Calculated properties

compound, space group, functional, result
Ba3SiN3H, #64, r2SCAN, unit cell volume 1203 Å³; number of atoms in the cell 64; volume per atom 18.80 Å³
ZrAuPb, P-6m2, rev-vdW-DF2, volume of the unit cell (Z = 2) 130.9 Å³
In4Rh3, #65, r2SCAN, conventional cell volume 257.0 Å³; number of atoms in the cell 14
Y2SmNa3S6, #12, r2SCAN, volume of the conventional unit cell 552.2 Å³; number of formula units Z 2
Mg4GdCu, Cmmm, PBE+U, unit cell volume 1086 Å³; number of formula units Z 8; volume per atom 22.63 Å³
MoLaGe3, #194, r2SCAN, volume of the conventional unit cell (10 atoms) 198.7 Å³
La5Ag4Sn, P4/mmm, r2SCAN, cell volume V 283.7 Å³; number of formula units Z 1; volume per atom 28.37 Å³
MoHfGe, #62, r2SCAN, unit cell volume (Z = 4) 204.8 Å³; volume per atom 17.07 Å³